First-principles data

According to r2SCAN meta-GGA, CaMnC in P4/mmm has a volume of the conventional unit cell of 52.71 Å³ and a number of formula units Z of 1. At the DFT (PBEsol) level, CsBe2BO3F2 in R32 shows a volume of the conventional unit cell (hexagonal axes) of 365.8 Å³ and a number of atoms in the cell of 27. According to PET-OMAD-S (machine-learned potential), Sn3Zn3SeTe5 in P2/m has a volume of the conventional unit cell of 308.6 Å³ and a number of atoms in the cell of 12. According to HSE06 hybrid DFT, InAlPSb in P21/m has a volume of the conventional unit cell (8 atoms) of 181.9 Å³ and a volume per atom of 22.74 Å³. At the r2SCAN meta-GGA level, Ga4As2PSb in I-4 shows a volume of the conventional unit cell of 375.8 Å³ and a number of formula units Z of 2. According to SevenNet-0 (machine-learned potential), CsBe4Bi3 in P4/mmm has a volume of the conventional unit cell (8 atoms) of 201.6 Å³. At the HSE06+D3 level, chalcopyrite lithium aluminum telluride shows a volume of the conventional unit cell (Z = 4) of 447.7 Å³. According to DFT (PBEsol), Fe5PtNi4 in P4/mmm has a volume of the conventional unit cell of 113.9 Å³, a number of atoms in the cell of 10 and a volume per atom of 11.39 Å³. According to r2SCAN+rVV10, CaBi2F12 in P-1 has a volume of the conventional unit cell of 220.5 Å³ and a number of atoms in the cell of 15. According to DFT (PBEsol), orthorhombic Ca2Si in Pnma has a volume of the conventional unit cell of 319.7 Å³ and a number of formula units Z of 4. At the r2SCAN meta-GGA level, Be3ScO3F3 in R3 shows a volume of the conventional unit cell (hexagonal axes, 30 atoms) of 279.3 Å³. According to r2SCAN meta-GGA, Pt6InSn in Fm-3m has a volume of the conventional unit cell of 519.0 Å³ and a number of formula units Z of 4. According to r2SCAN meta-GGA, ZnInAsSe in R3m has a volume of the conventional unit cell (hexagonal axes) of 310.1 Å³ and a number of atoms in the cell of 12. According to r2SCAN meta-GGA, TaNbO4 in C2/m has a volume of the conventional unit cell of 325.2 Å³ and a number of formula units Z of 4. According to DFT (PBEsol), PtPd3Te8 in P-3m1 has a volume of the conventional unit cell (12 atoms) of 287.8 Å³ and a volume per atom of 23.99 Å³. At the r2SCAN meta-GGA level, La2Au5Zn3 in Ibam shows a volume of the conventional unit cell of 834.8 Å³ and a number of atoms in the cell of 40.